According to HSE, ordered GeSe0.5Te0.5 (Pmn21, #31) (+1.2% biaxial strain in the (010) plane) has a computed smallest direct gap of 1.115 eV.

At the r²SCAN+rVV10 and r²SCAN level, alpha-hydrogen iodate shows a strongest Raman line of 758 cm-1, a strongest Raman line percent of area of 21, a strongest Raman line efficiency of 1200 ×10⁻⁹ per cm per sr, a total Raman efficiency of 5700 ×10⁻⁹ per cm per sr and a mean electronic permittivity of 4.08.

According to r²SCAN+rVV10, PbS2O3 (Pbca, #61) has a computed least direct gap with spin-orbit coupling of 3.40 eV.

At the r²SCAN+rVV10 level, vanadium ditelluride/ML molybdenum diselenide shows a unrelaxed work of separation of 0.286 J/m², a spacing of 3.67 Å, a work function of the contact of 4.84 eV and a change of vacuum level on adding the sheet of 0.0199 eV.